According to r²SCAN, bismuth titanate (Bi4Ti3O12) (space group Cc) has an average Bi vibrational frequency ω_av of 95 cm^-1, an average Ti vibrational frequency ω_av of 321 cm^-1 and an average O vibrational frequency ω_av of 389 cm^-1.